r2SCAN meta-GGA gives MgGe2O5 in C2/c a unit-cell volume (32 atoms) of 338.2 Å³.
PET-OMAD-S (machine-learned potential) gives Mo5Ta in No. 123 a unit cell volume of 93.99 Å³ and a number of atoms in the cell of 6.
OFR2 predicts that CrCo3 in P63/mmc has a volume of the conventional unit cell of 82.40 Å³ and a number of formula units Z of 2.
r2SCAN meta-GGA predicts that Al3Cu in No. 65 has a conventional cell volume (8 atoms) of 117.1 Å³ and a volume per atom of 14.64 Å³.
PET-OMat-S (machine-learned potential) gives lithium antimonide (Li3Sb) in No. 123 a unit-cell volume of 73.34 Å³, a number of formula units Z of 1 and a volume per atom of 18.34 Å³.
r²SCAN+U+rVV10 gives NiLi2Cl5 in No. 63 a cell volume of 654.1 Å³, a number of atoms in the cell of 32 and a volume per atom of 20.44 Å³.
DFT (PBEsol) predicts that GaAg2Zr in No. 225 has a volume of the unit cell (16 atoms) of 279.3 Å³.
r²SCAN+rVV10 gives CdK2GeSe4 in No. 29 a unit cell volume of 1881 Å³, a number of formula units Z of 8 and a volume per atom of 29.39 Å³.
PBE+D3(BJ) predicts that ZrTiSe4 in P-4m2 has a cell volume V of 132.3 Å³ and a number of atoms in the cell of 6.
r²SCAN+rVV10 predicts that CuRu2Sb in No. 225 has a cell volume (16 atoms) of 229.6 Å³.
r²SCAN+U predicts that Cd2Na2O3 in No. 74 has a volume of the conventional unit cell (Z = 4) of 423.9 Å³.
MACE-MPA-0 (machine-learned potential) predicts that VCu2AgSe4 in No. 111 has a cell volume of 201.1 Å³ and a number of atoms in the cell of 8.